At the r²SCAN+D3(BJ) level, C22H14N2 [P21/c, no. 14] (at 6 GPa) shows a longest distance from N to its first shell of neighbours of 1.010 Å and a change in volume of -17.67 %.